DFT results

Crystal  Symmetry  Functional  Bulk modulus B0 [GPa]
CaAgGa  C2/m  r2SCAN meta-GGA  56
trigonal Cu2Rh3Sb  P-3m1  r2SCAN meta-GGA  201